r²SCAN predicts that SrAu2Sn2 (I4/mmm) has a ρλ figure of merit for c-axis transport of 19.51 10⁻¹⁶ Ω m². HSE06+SOC predicts that n-type carriers in barium hexaboride (Pm-3m, no. 221) has a Seebeck coefficient at 900 K and a carrier concentration of 1e+18 cm⁻³ of -70 μV/K, a Seebeck coefficient at 900 K and a carrier concentration of 1e+19 cm⁻³ of -200 μV/K and a Seebeck coefficient at 900 K and a carrier concentration of 1e+20 cm⁻³ of -176 μV/K. r2SCAN with HSE06's shift predicts that Hf-La-Ti-Si-O glass (cation ratio Hf:La:Ti:Si = 46:23:22:9) (remark: a learned potential made the glass) has a theoretical optical band gap E_g from the Tauc plot of 4.444 eV and a n (λ = 633 nm) of 2.109. r²SCAN predicts that Mg4Sb2O9 (P-3c1) has a slope of ω(P) for the highest-energy phonon of 4.9 cm-1/GPa, a Grüneisen parameter of the highest-frequency mode of 1.03, a minimum mode Grüneisen parameter for frequencies at or above 50 cm-1 of 0.46 and a bulk modulus of 156 GPa. r²SCAN predicts that γ′-tetracobalt nitride has an interband imaginary permittivity ε″ at 0.5 eV of 58, an interband imaginary permittivity ε″ at 0.75 eV of 29, an interband imaginary permittivity ε″ at 1 eV of 39, an interband imaginary permittivity ε″ at 1.25 eV of 29, an interband imaginary permittivity ε″ at 1.5 eV of 26 and an interband imaginary permittivity ε″ at 2 eV of 19. r²SCAN predicts that B6P3AsSb2 (P3m1, no. 156) has an average volume per atom of 14 Å³/atom. r²SCAN predicts that Nb2PtS5 (C2/m) has a Pt 5d partial density of states at the Fermi level per eV per Pt atom of 0.12, a Nb 4d partial density of states at the Fermi level per eV per Nb atom of 0.25 and a S 3p partial density of states at the Fermi level per eV per S atom of 0.065. HSE06+SOC gives n-type carriers in Sr5Si3 (I4/mcm, no. 140) a peak thermoelectric power factor per relaxation time at 300 K of 3.9 ×10¹⁰ W/(m K² s), a peak thermoelectric power factor per relaxation time at 600 K of 10 ×10¹⁰ W/(m K² s) and a peak thermoelectric power factor per relaxation time at 900 K of 15 ×10¹⁰ W/(m K² s).